formula & symmetry & case & method & remark & result \\
\hline
Ba2SrWO6 & #12 & p-type carriers & r2SCAN + spin-orbit coupling & - & maximum S²σ/τ at 300 K 13 ×10¹⁰ W/(m K² s); maximum S²σ/τ at 600 K 20 ×10¹⁰ W/(m K² s); maximum S²σ/τ at 900 K 25 ×10¹⁰ W/(m K² s) \\
AgP2 & #14 & p-type carriers & r2SCAN + spin-orbit coupling & The undoped crystal's own electrons and holes change the coefficient by 10 μV/K or more up to 10¹⁸ per cm³ at 900 K, and the second set's often at heavier doping and lower temperature too. Those values hang on the gap, and on giving electrons and holes the same relaxation time. r2SCAN usually makes a gap too narrow. HSE06 gives these bands a gap of 1.23 eV & maximum S²σ/τ at 300 K 9.4 ×10¹⁰ W/(m K² s); maximum S²σ/τ at 600 K 29 ×10¹⁰ W/(m K² s); maximum S²σ/τ at 900 K 49 ×10¹⁰ W/(m K² s) \\
Te & #148 & electrons in the conduction band & r2SCAN + spin-orbit coupling & The undoped crystal's own electrons and holes change the coefficient by 10 μV/K or more up to 10¹⁸ per cm³ at 600 K and up to 10²⁰ at 900 K, and the second set's often at heavier doping and lower temperature too. Those values, of which some even have their sign reversed, hang on the gap, and on giving electrons and holes the same relaxation time. r2SCAN usually makes a gap too narrow. HSE06 gives these bands a gap of 0.77 eV & maximum S²σ/τ at 300 K 41 ×10¹⁰ W/(m K² s); maximum S²σ/τ at 600 K 96 ×10¹⁰ W/(m K² s); maximum S²σ/τ at 900 K 130 ×10¹⁰ W/(m K² s) \\
chalcopyrite AgGaTe2 & - & electrons in the conduction band & r2SCAN + spin-orbit coupling & The undoped crystal's own electrons and holes change the coefficient by 10 μV/K or more up to 10¹⁸ per cm³ at 900 K, and the second set's often at heavier doping and lower temperature too. Those values hang on the gap, and on giving electrons and holes the same relaxation time. r2SCAN usually makes a gap too narrow. HSE06 gives these bands a gap of 1.05 eV & maximum PF/τ at 300 K with a Seebeck coefficient of at least 100 μV/K in magnitude 1.0 ×10¹⁰ W/(m K² s); maximum PF/τ at 600 K with a Seebeck coefficient of at least 100 μV/K in magnitude 2.8 ×10¹⁰ W/(m K² s) \\
alpha-SnWO4 & - & electrons in the conduction band & r2SCAN + spin-orbit coupling & - & maximum S²σ/τ at 300 K 9.7 ×10¹⁰ W/(m K² s); maximum S²σ/τ at 600 K 21 ×10¹⁰ W/(m K² s); maximum S²σ/τ at 900 K 31 ×10¹⁰ W/(m K² s) \\
Bi2Ge2O7 & #12 & electrons in the conduction band & r2SCAN + spin-orbit coupling & - & maximum S²σ/τ at 300 K 3.2 ×10¹⁰ W/(m K² s); maximum S²σ/τ at 600 K 8.7 ×10¹⁰ W/(m K² s); maximum S²σ/τ at 900 K 15 ×10¹⁰ W/(m K² s) \\
ordered SnSe0.2S0.8 & #12 & electrons in the conduction band & HSE06 + spin-orbit coupling & - & maximum S²σ/τ at 300 K 20 ×10¹⁰ W/(m K² s); maximum S²σ/τ at 600 K 38 ×10¹⁰ W/(m K² s); maximum S²σ/τ at 900 K 59 ×10¹⁰ W/(m K² s) \\
Cs2Pt3S4 & #69 & p-type carriers & r2SCAN + spin-orbit coupling & - & maximum S²σ/τ at 300 K 9.1 ×10¹⁰ W/(m K² s); maximum S²σ/τ at 600 K 12 ×10¹⁰ W/(m K² s); maximum S²σ/τ at 900 K 11 ×10¹⁰ W/(m K² s) \\